First-principles data

r²SCAN with spin–orbit coupling run on hexagonal CaAuSb [P63/mmc], free carriers (electrons) (remark: The undoped crystal's own electrons and holes change the coefficient by 10 μV/K or more up to 10²⁰ per cm³ at 300 K, up to 10²⁰ at 600 K and up to 10²¹ at 900 K, and the second set's often at heavier doping and lower temperature too. Those values, of which some even have their sign reversed, hang on the overlap, and on giving electrons and holes the same relaxation time. r2SCAN can close a real gap) finished: Seebeck coefficient at 600 K (doping 1e+19 per cm³) = 1 μV/K, Seebeck coefficient at 600 K (doping 1e+20 per cm³) = -40 μV/K, Seebeck coefficient at 600 K (doping 1e+21 per cm³) = -81 μV/K